## Al5N2PAs2 (R3m, no. 160)
N12 results
unit cell volume (hexagonal axes, Z = 3): 489.3 Å³
volume per atom: 16.31 Å³